Calculated properties

Sr2MnGaO5 [Fmmm] by r2SCAN with spin–orbit coupling -> orbital moments (spins along c, Mn) -0.023 μB
ZrTi6Mo2 [P-3m1] by r2SCAN with spin–orbit coupling -> orbital moments (spins along c, Zr) -0.004 μB, orbital moments (spins along a, Zr) -0.003 μB
MnCrS4 [C2/m] by r2SCAN with spin–orbit coupling -> orbital moments (spins along b, Cr) -0.022 μB
Fe3Au2 [I4/mmm] by r2SCAN with spin–orbit coupling -> orbital moments (spins along c, Au) 0.024 μB, orbital moments (spins along a, Au) 0.036 μB
RbV(SO4)2 [R-3] by r2SCAN with spin–orbit coupling -> orbital moments (spins along c, V) -0.028 μB, orbital moments (spins along a, V) -0.035 μB
Ag2Mn3S6 [C2/m] by r2SCAN with spin–orbit coupling -> orbital moments (spins along b, Ag) 0.016 μB
HfCo4In [F-43m] by r2SCAN with spin–orbit coupling -> orbital moments (spins along a, Hf) -0.024 μB, orbital moments (spins along a, Co) 0.094 μB, orbital moments (spins along a, In) -0.002 μB
Y2Co3Si [P63/mmc] by r2SCAN with spin–orbit coupling -> orbital moments (spins along c, Co) 0.070 μB, orbital moments (spins along a, Co) 0.073 μB
Ti2V2O7 [C2/m] by r2SCAN with spin–orbit coupling -> orbital moments (spins along b, V) -0.031 μB
Sc2Mn3Ni [P63/mmc] by r2SCAN with spin–orbit coupling -> orbital moments (spins along b, Ni) 0.013 μB
TaCoRh2 [P4/mmm] by r2SCAN with spin–orbit coupling -> orbital moments (spins along c, Ta) -0.013 μB, orbital moments (spins along c, Co) 0.086 μB, orbital moments (spins along a, Co) 0.081 μB
Ni3Ga [Pm-3m] by r2SCAN with spin–orbit coupling -> orbital moments (spins along a, Ni) 0.020 μB